Computed values

P-1 In4Sn3O12(001) on R-3c Al2O3(0001) by r²SCAN+rVV10 => work of separation 1.86 J/m², shortest distance across 1.77 Å, interface dipole 0.421 eV
LuVNO (P4/mmm), +4.5% biaxial strain in the (001) plane by PET-OMat-S (machine-learned potential) => volume 13.1 Å³/atom